DFT results

r2SCAN+rVV10 predicts that Ag2PoSe3 (space group C2/c) has an energy above hull of 0.0 meV/atom, a cohesive energy of 2.93 eV/atom, a states at Fermi level of 0.14 per eV per atom, an unenhanced Sommerfeld coefficient of 1.98 mJ/(mol K²), a density of 7.89 g/cm³ and a formation energy with spin-orbit coupling of -0.089 eV/atom.
PBEsol+DMFT predicts that Ni3Pt (space group R-3m, No. 166) (strained +4.5% in shear between [1-100] and [0001]) has an electronic heat capacity coefficient γ of 72.52 mJ/(mol K²).
r²SCAN predicts that Nb2W5 (space group R-3m) has an energy above hull of 7 meV/atom, a cohesive energy of 7.58 eV/atom, a states at Fermi level of 0.41 per eV per atom, an unenhanced Sommerfeld coefficient of 6.72 mJ/(mol K²), a density of 15.97 g/cm³ and a formation energy with spin-orbit coupling of -0.043 eV/atom.
r²SCAN gives Mg2Pd3Ga2 (space group C2/m) an energy above hull of 71 meV/atom, a cohesive energy of 3.65 eV/atom, a states at Fermi level of 0.28 per eV per atom, an unenhanced Sommerfeld coefficient of 4.62 mJ/(mol K²) and a density of 7.66 g/cm³.
r²SCAN gives CaGaIn5 (space group P4/mmm, No. 123) a cohesive energy of 2.62 eV/atom, a states at Fermi level of 0.40 per eV per atom, an unenhanced Sommerfeld coefficient of 6.65 mJ/(mol K²) and a density of 6.29 g/cm³.
r²SCAN gives AuSn alloyed with Fe at 2 of 10 Au positions and In at 1 of 10 Sn positions a volume change on forming from the elements of 0.401 %, a heat of formation of -0.136 eV/atom and an energy above competing phases of 0.041 eV/atom.
r²SCAN gives Ni8Si (space group I4/mmm, No. 139) an energy above hull of 27 meV/atom, a cohesive energy of 4.82 eV/atom, a states at Fermi level of 0.82 per eV per atom, an unenhanced Sommerfeld coefficient of 17.37 mJ/(mol K²) and a density of 8.77 g/cm³.
r²SCAN gives Ti3Mn4P4 (space group Immm) an energy above hull of 84 meV/atom, a cohesive energy of 4.57 eV/atom, a states at Fermi level of 0.56 per eV per atom, an unenhanced Sommerfeld coefficient of 14.5 mJ/(mol K²) and a density of 5.62 g/cm³.
r²SCAN gives GaY2Zn3 (space group Pmm2, No. 25) an energy above hull of 21 meV/atom, a cohesive energy of 3.13 eV/atom, a states at Fermi level of 0.57 per eV per atom, an unenhanced Sommerfeld coefficient of 8.04 mJ/(mol K²) and a density of 6.13 g/cm³.
r2SCAN, harmonic predicts that Au3Pd12Sb (space group Im-3m, No. 229) has a ratio of the lowest phonon gap's upper edge to its lower (1 if there is no gap) by r2SCAN of 1, a zero-point energy by r2SCAN of 24.0 meV per atom and a vibrational entropy at 298 K by r2SCAN of 622 J/(mol K).
PBEsol+DMFT predicts that MgZrRu4 (space group F-43m) (on the lattice of MgZrCo4) has an electronic heat capacity coefficient γ of 14.166 mJ/(mol K²).
r²SCAN gives Mn4Ni15Sb (space group P4/mmm) an energy above hull of 10 meV/atom, a cohesive energy of 4.44 eV/atom, a states at Fermi level of 0.48 per eV per atom, an unenhanced Sommerfeld coefficient of 22.6 mJ/(mol K²), a density of 8.84 g/cm³ and a formation energy with spin-orbit coupling of -0.177 eV/atom.
r²SCAN gives AlFe4Ni15 (space group P4/mmm, No. 123) an energy above hull of 0.0 meV/atom, a cohesive energy of 4.79 eV/atom, a states at Fermi level of 0.54 per eV per atom, an unenhanced Sommerfeld coefficient of 25.4 mJ/(mol K²) and a density of 8.63 g/cm³.
r2SCAN+rVV10 predicts that MgZr4Te8 (space group C2/m) has an energy above hull of 4 meV/atom, a cohesive energy of 4.58 eV/atom, a states at Fermi level of 0.40 per eV per atom, an unenhanced Sommerfeld coefficient of 12.2 mJ/(mol K²), a density of 6.13 g/cm³ and a formation energy with spin-orbit coupling of -1.052 eV/atom.
r²SCAN gives TlSr(CO3)2 (space group C2/c) an energy above hull of 79 meV/atom, a cohesive energy of 5.38 eV/atom, a states at Fermi level of 0.11 per eV per atom, an unenhanced Sommerfeld coefficient of 2.6 mJ/(mol K²), a density of 4.94 g/cm³ and a formation energy with spin-orbit coupling of -1.746 eV/atom.
PBEsol+DMFT predicts that InMgNiPt (space group F-43m, No. 216) (-1% uniaxial deformation along [111]) has an electronic heat capacity coefficient γ of 5.892 mJ/(mol K²).
r²SCAN gives CaCu2ScSi2 (space group P-3m1, No. 164) an energy above hull of 0.0 meV/atom, a cohesive energy of 4.45 eV/atom, a states at Fermi level of 0.46 per eV per atom, an unenhanced Sommerfeld coefficient of 6.48 mJ/(mol K²) and a density of 4.22 g/cm³.
r²SCAN gives orthorhombic NaClO4 (space group Cmcm) a vibrational entropy (50 K) of 18.0 J/(mol K), a vibrational entropy (100 K) of 51.0 J/(mol K), a vibrational entropy (200 K) of 100.8 J/(mol K), a vibrational entropy (298 K) of 137.4 J/(mol K), a vibrational entropy (600 K) of 218.4 J/(mol K) and a vibrational entropy (1000 K) of 288.0 J/(mol K). As measured, it has a standard entropy of 142.3 J/(mol K) (298 K).
PBEsol+DMFT predicts that RhCu2Ga (space group P4/mmm) has an electronic heat capacity coefficient γ of 2.068 mJ/(mol K²).
r²SCAN predicts that AlCrZr (space group Amm2, No. 38) has an energy above hull of 84 meV/atom, a cohesive energy of 4.53 eV/atom, a states at Fermi level of 0.59 per eV per atom, an unenhanced Sommerfeld coefficient of 4.20 mJ/(mol K²) and a density of 5.37 g/cm³.
PBEsol+DMFT gives B4VZr (space group Immm, No. 71) an electronic heat capacity coefficient γ of 6.738 mJ/(mol K²).
a learned potential, harmonic, at constant volume, without any electrons' part, on a structure that the potential relaxed and DFT didn't predicts that Hg5NaPd3 (space group P6/mmm, No. 191) (element: Na) has a harmonic heat capacity at 298 K by a learned potential of 219.6 J/(mol K).
PBEsol+DMFT predicts that Hf4N5Ti(1 1 0) surface (space group I4/m, No. 87) (19.9-Å-thick slab) has an electronic heat capacity coefficient γ of 12.05 mJ/(mol K²).
r²SCAN gives C2Na2O6Rb (space group C2/m, No. 12) an energy above hull of 69 meV/atom, a cohesive energy of 4.87 eV/atom, a states at Fermi level of 0.44 per eV per atom, an unenhanced Sommerfeld coefficient of 11.3 mJ/(mol K²) and a density of 2.57 g/cm³.
r²SCAN gives F6RhZn (space group R-3, No. 148) a vibrational entropy (50 K) of 15.2 J/(mol K), a vibrational entropy (100 K) of 52.8 J/(mol K), a vibrational entropy (200 K) of 130.4 J/(mol K), a vibrational entropy (298 K) of 192.0 J/(mol K), a vibrational entropy (600 K) of 318.4 J/(mol K) and a vibrational entropy (1000 K) of 416.8 J/(mol K).
r²SCAN gives AuGe2Pd (space group P21/m, No. 11) an energy above hull of 121 meV/atom, a cohesive energy of 3.91 eV/atom, a states at Fermi level of 0.29 per eV per atom, an unenhanced Sommerfeld coefficient of 2.72 mJ/(mol K²), a density of 10.64 g/cm³ and a formation energy with spin-orbit coupling of -0.090 eV/atom.
r2SCAN+rVV10 gives amorphous Hf-La-Al-O-N (cation ratio Hf:La:Al = 70:23:7, N/(N+O) = 0.43) (remark: a learned potential made the glass) a vibrational entropy at 300 K of 2.63 k_B per atom and a zero-point energy of 64.6 meV/atom.
r2SCAN+rVV10 gives Ba3Ca2SrTe6 (space group C2/m, No. 12) a vibrational entropy (50 K) of 98 J/(mol K), a vibrational entropy (100 K) of 246 J/(mol K), a vibrational entropy (200 K) of 434 J/(mol K), a vibrational entropy (298 K) of 550 J/(mol K), a vibrational entropy (600 K) of 757 J/(mol K) and a vibrational entropy (1000 K) of 910 J/(mol K).
PBEsol+DMFT predicts that AlCo3Sc2 (space group R-3m, No. 166) has an electronic heat capacity coefficient γ of 17.874 mJ/(mol K²).
r²SCAN gives Hf3PdRh2 (space group Cmmm, No. 65) an energy above hull of 76 meV/atom, a cohesive energy of 6.46 eV/atom, a states at Fermi level of 0.86 per eV per atom, an unenhanced Sommerfeld coefficient of 12.18 mJ/(mol K²), a density of 13.39 g/cm³ and a formation energy with spin-orbit coupling of -0.788 eV/atom.
first-order quasi-harmonic phonons in HSE06 (with r2SCAN's k-mesh correction) predicts that Al2Dy2NiO11Sr4 (space group Immm, No. 71) has a mean linear thermal expansion at 300 K by HSE06 of 12.0 10⁻⁶/K, a mean linear thermal expansion from 300 to 1000 K by HSE06 of 13.4 10⁻⁶/K, a mean Grüneisen parameter at 300 K by HSE06 of 1.95, a thermal pressure coefficient at 300 K by HSE06 of 5.13 MPa/K, a Reuss bulk modulus at 300 K by HSE06 of 138.4 GPa and a heat capacity at constant pressure at 300 K by HSE06 of 406 J/(mol K).
PBEsol+DMFT predicts that Ga8Ni3Pd (space group Pm-3m, No. 221) has an electronic heat capacity coefficient γ of 11.44 mJ/(mol K²).